Calculated properties

When electrons in glaserite-type K3YV2O8 is calculated with HSE06 + SOC, the Seebeck coefficient (1e+18 cm⁻³ doping, 300 K) is -606 uV/K, the Seebeck coefficient (1e+19 cm⁻³ doping, 300 K) is -409 uV/K, the Seebeck coefficient (1e+20 cm⁻³ doping, 300 K) is -222 uV/K and the Seebeck coefficient (1e+21 cm⁻³ doping, 300 K) is -80 uV/K.
We ran r2SCAN + SOC on electrons in Sr3CaTi4O12 in C2 and found that its Seebeck coefficient (1e+18 cm⁻³ doping, 300 K) is -604 uV/K, its Seebeck coefficient (1e+19 cm⁻³ doping, 300 K) is -408 uV/K, its Seebeck coefficient (1e+20 cm⁻³ doping, 300 K) is -228 uV/K and its Seebeck coefficient (1e+21 cm⁻³ doping, 300 K) is -94 uV/K.
We ran r2SCAN + SOC on holes in YAG (Y3Al5O12) in Ia-3d and found that its Seebeck coefficient (1e+18 cm⁻³ doping, 300 K) is 683 uV/K, its Seebeck coefficient (1e+19 cm⁻³ doping, 300 K) is 485 uV/K, its Seebeck coefficient (1e+20 cm⁻³ doping, 300 K) is 291 uV/K and its Seebeck coefficient (1e+21 cm⁻³ doping, 300 K) is 116 uV/K.
When holes in NASICON-type SrTi4(PO4)6 is calculated with HSE06 + SOC (remark: The holes are so heavy that they may hop rather than move in bands, which the calculation assumes), the Seebeck coefficient (1e+18 cm⁻³ doping, 300 K) is 779 uV/K, the Seebeck coefficient (1e+19 cm⁻³ doping, 300 K) is 581 uV/K, the Seebeck coefficient (1e+20 cm⁻³ doping, 300 K) is 382 uV/K and the Seebeck coefficient (1e+21 cm⁻³ doping, 300 K) is 178 uV/K.
We ran r2SCAN + SOC on electrons in tetragonal Ba3Sc2O5F2 in I4/mmm, No. 139 and found that its Seebeck coefficient (1e+18 cm⁻³ doping, 300 K) is -478 uV/K, its Seebeck coefficient (1e+19 cm⁻³ doping, 300 K) is -291 uV/K, its Seebeck coefficient (1e+20 cm⁻³ doping, 300 K) is -162 uV/K and its Seebeck coefficient (1e+21 cm⁻³ doping, 300 K) is -76 uV/K.
We ran r2SCAN + SOC on electrons in monoclinic K2SiO2(NH2)2 in P21/c, No. 14 and found that its Seebeck coefficient (1e+18 cm⁻³ doping, 300 K) is -399 uV/K, its Seebeck coefficient (1e+19 cm⁻³ doping, 300 K) is -209 uV/K and its Seebeck coefficient (1e+20 cm⁻³ doping, 300 K) is -66 uV/K.
We ran HSE06 + SOC on electrons in monoclinic BaCa(BO3)F (BCBF) in Cm, No. 8 and found that its Seebeck coefficient (1e+18 cm⁻³ doping, 300 K) is -414 uV/K, its Seebeck coefficient (1e+19 cm⁻³ doping, 300 K) is -222 uV/K and its Seebeck coefficient (1e+20 cm⁻³ doping, 300 K) is -73 uV/K.
When electrons in Ba2HfSnO6 in Fm-3m is calculated with r2SCAN + SOC, the Seebeck coefficient (1e+18 cm⁻³ doping, 300 K) is -394 uV/K, the Seebeck coefficient (1e+19 cm⁻³ doping, 300 K) is -215 uV/K, the Seebeck coefficient (1e+20 cm⁻³ doping, 300 K) is -116 uV/K and the Seebeck coefficient (1e+21 cm⁻³ doping, 300 K) is -37 uV/K.
When holes in orthorhombic Ag3PS4 (silver thiophosphate) in Pmn21, No. 31 is calculated with r2SCAN + SOC, the Seebeck coefficient (1e+18 cm⁻³ doping, 300 K) is 514 uV/K, the Seebeck coefficient (1e+19 cm⁻³ doping, 300 K) is 318 uV/K, the Seebeck coefficient (1e+20 cm⁻³ doping, 300 K) is 142 uV/K and the Seebeck coefficient (1e+21 cm⁻³ doping, 300 K) is 44 uV/K.
When holes in triclinic KHSeO3 (potassium hydrogen selenite) in P-1, No. 2 is calculated with HSE06 + SOC, the Seebeck coefficient (1e+18 cm⁻³ doping, 300 K) is 712 uV/K, the Seebeck coefficient (1e+19 cm⁻³ doping, 300 K) is 514 uV/K, the Seebeck coefficient (1e+20 cm⁻³ doping, 300 K) is 316 uV/K and the Seebeck coefficient (1e+21 cm⁻³ doping, 300 K) is 124 uV/K.
We ran r2SCAN + SOC on holes in triclinic Ba3Si2B6O16 in P-1, No. 2 (remark: The holes are so heavy that they may hop rather than move in bands, which the calculation assumes) and found that its Seebeck coefficient (1e+18 cm⁻³ doping, 300 K) is 763 uV/K, its Seebeck coefficient (1e+19 cm⁻³ doping, 300 K) is 565 uV/K, its Seebeck coefficient (1e+20 cm⁻³ doping, 300 K) is 368 uV/K and its Seebeck coefficient (1e+21 cm⁻³ doping, 300 K) is 176 uV/K.
We ran HSE06 + SOC on holes in tetragonal Ba4HfTi3O12 in I4mm, No. 107 and found that its Seebeck coefficient (1e+18 cm⁻³ doping, 300 K) is 636 uV/K, its Seebeck coefficient (1e+19 cm⁻³ doping, 300 K) is 438 uV/K, its Seebeck coefficient (1e+20 cm⁻³ doping, 300 K) is 246 uV/K and its Seebeck coefficient (1e+21 cm⁻³ doping, 300 K) is 81 uV/K.
We ran HSE06 + SOC on holes in Ba5Sb2O2 in P4/mmm and found that its Seebeck coefficient (1e+18 cm⁻³ doping, 300 K) is 325 uV/K, its Seebeck coefficient (1e+19 cm⁻³ doping, 300 K) is 154 uV/K and its Seebeck coefficient (1e+20 cm⁻³ doping, 300 K) is 68 uV/K.
We ran HSE06 + SOC on holes in tetragonal Ti2GeO6 in P42/mnm, No. 136 and found that its Seebeck coefficient (1e+18 cm⁻³ doping, 300 K) is 565 uV/K, its Seebeck coefficient (1e+19 cm⁻³ doping, 300 K) is 368 uV/K, its Seebeck coefficient (1e+20 cm⁻³ doping, 300 K) is 180 uV/K and its Seebeck coefficient (1e+21 cm⁻³ doping, 300 K) is 51 uV/K.
When holes in tetragonal BeZnSi2As4 in I-4, No. 82 is calculated with r2SCAN + SOC, the Seebeck coefficient (1e+18 cm⁻³ doping, 300 K) is 464 uV/K, the Seebeck coefficient (1e+19 cm⁻³ doping, 300 K) is 272 uV/K, the Seebeck coefficient (1e+20 cm⁻³ doping, 300 K) is 119 uV/K and the Seebeck coefficient (1e+21 cm⁻³ doping, 300 K) is 43 uV/K.
When electrons in half-Heusler HoNiBi is calculated with r2SCAN + SOC (remark: The undoped crystal's own electrons and holes change the coefficient by 10 μV/K or more up to 10¹⁸ per cm³ at 300 K, up to 10²⁰ at 600 K and up to 10²⁰ at 900 K, and the second set's often at heavier doping and lower temperature too. Those values hang on the gap, and on giving electrons and holes the same relaxation time. In the DFT code and without spin-orbit coupling, HSE06 gives these bands a gap of 0.30 eV), the Seebeck coefficient (1e+18 cm⁻³ doping, 300 K) is -404 uV/K, the Seebeck coefficient (1e+19 cm⁻³ doping, 300 K) is -413 uV/K, the Seebeck coefficient (1e+20 cm⁻³ doping, 300 K) is -219 uV/K and the Seebeck coefficient (1e+21 cm⁻³ doping, 300 K) is -59 uV/K.
We ran r2SCAN + SOC on electrons in baddeleyite-type NbON in P21/c and found that its Seebeck coefficient (1e+18 cm⁻³ doping, 300 K) is -534 uV/K, its Seebeck coefficient (1e+19 cm⁻³ doping, 300 K) is -339 uV/K, its Seebeck coefficient (1e+20 cm⁻³ doping, 300 K) is -172 uV/K and its Seebeck coefficient (1e+21 cm⁻³ doping, 300 K) is -106 uV/K.
When holes in NASICON lithium titanium phosphate is calculated with r2SCAN + SOC, the Seebeck coefficient (1e+18 cm⁻³ doping, 300 K) is 603 uV/K, the Seebeck coefficient (1e+19 cm⁻³ doping, 300 K) is 405 uV/K, the Seebeck coefficient (1e+20 cm⁻³ doping, 300 K) is 214 uV/K and the Seebeck coefficient (1e+21 cm⁻³ doping, 300 K) is 72 uV/K.
When electrons in SrMg2Ga2N4 in Cm is calculated with HSE06 + SOC, the Seebeck coefficient (1e+18 cm⁻³ doping, 300 K) is -304 uV/K, the Seebeck coefficient (1e+19 cm⁻³ doping, 300 K) is -129 uV/K and the Seebeck coefficient (1e+20 cm⁻³ doping, 300 K) is -34 uV/K.
We ran r2SCAN + SOC on holes in luzonite-type InGa3N4 and found that its Seebeck coefficient (1e+18 cm⁻³ doping, 300 K) is 665 uV/K, its Seebeck coefficient (1e+19 cm⁻³ doping, 300 K) is 467 uV/K, its Seebeck coefficient (1e+20 cm⁻³ doping, 300 K) is 272 uV/K and its Seebeck coefficient (1e+21 cm⁻³ doping, 300 K) is 98 uV/K.
We ran r2SCAN + SOC on electrons in monoclinic Ta2O5 (tantalum pentoxide) in C2/m, No. 12 and found that its Seebeck coefficient (1e+18 cm⁻³ doping, 300 K) is -459 uV/K, its Seebeck coefficient (1e+19 cm⁻³ doping, 300 K) is -266 uV/K, its Seebeck coefficient (1e+20 cm⁻³ doping, 300 K) is -112 uV/K and its Seebeck coefficient (1e+21 cm⁻³ doping, 300 K) is -51 uV/K.
We ran HSE06 + SOC on electrons in trigonal BiScV2O8 in P-3m1, No. 164 and found that its Seebeck coefficient (1e+18 cm⁻³ doping, 300 K) is -633 uV/K, its Seebeck coefficient (1e+19 cm⁻³ doping, 300 K) is -435 uV/K, its Seebeck coefficient (1e+20 cm⁻³ doping, 300 K) is -239 uV/K and its Seebeck coefficient (1e+21 cm⁻³ doping, 300 K) is -64 uV/K.
We ran HSE06 + SOC on holes in monoclinic PdSe2O5 in C2/c, No. 15 and found that its Seebeck coefficient (1e+18 cm⁻³ doping, 300 K) is 721 uV/K, its Seebeck coefficient (1e+19 cm⁻³ doping, 300 K) is 523 uV/K, its Seebeck coefficient (1e+20 cm⁻³ doping, 300 K) is 325 uV/K and its Seebeck coefficient (1e+21 cm⁻³ doping, 300 K) is 128 uV/K.
We ran r2SCAN + SOC on electrons in tetragonal Ba4Ti3O10 in I4/mmm, No. 139 and found that its Seebeck coefficient (1e+18 cm⁻³ doping, 300 K) is -536 uV/K, its Seebeck coefficient (1e+19 cm⁻³ doping, 300 K) is -338 uV/K, its Seebeck coefficient (1e+20 cm⁻³ doping, 300 K) is -143 uV/K and its Seebeck coefficient (1e+21 cm⁻³ doping, 300 K) is -27 uV/K.